cubic BaSnO3 | PBEsol | cell volume V 70.19 Å³ | number of formula units Z 1
Ca2MnPd7P3 (space group I-4m2) | r2SCAN | unit cell volume (26 atoms) 437.6 Å³
TiHf2TaSi4 (space group Pmmm) | PBE | unit cell volume 132.4 Å³ | number of atoms in the cell 8
RbCuZnS2 (space group I-4m2) | r²SCAN+rVV10 | conventional cell volume (10 atoms) 204.9 Å³ | volume per atom 20.49 Å³
CrTiCP (space group Pm) | PW91 | conventional cell volume (Z = 2) 93.83 Å³ | volume per atom 11.73 Å³
Mg2WMoN4 (space group Pm) | r2SCAN | cell volume 79.68 Å³ | number of atoms in the cell 8
Nb3Fe2Pd (space group P4/mmm) | HSEsol (remark: doubtful) | unit cell volume (Z = 1) 91.28 Å³
delafossite CuFeO2 | r²SCAN+U+rVV10 | volume of the unit cell (hexagonal axes) 136.2 Å³ | number of atoms in the cell 12